DFT results

1. amorphous ZrO<sub>2</sub> covered by Sn<sub>3</sub>Al: r²SCAN with HSE06 band edges (remark: a learned potential made the glass; doubtful) hole injection barrier 4.132 eV